Simulation summary

r²SCAN run on SnGaNiCa6 (Immm, #71) finished: cell volume (Z = 4) = 1059 Å³
GGA-PBE run on CsCl-type thallium bromide finished: unit-cell volume (Z = 1) = 66.53 Å³
PET-OMAD-S (machine-learned potential) run on rock-salt scandium arsenide (Fm-3m, #225) finished: cell volume V (8 atoms) = 158.5 Å³
PET-OMAD-S (machine-learned potential) run on SbTe4 (P4/mcc) finished: cell volume V (10 atoms) = 309.1 Å³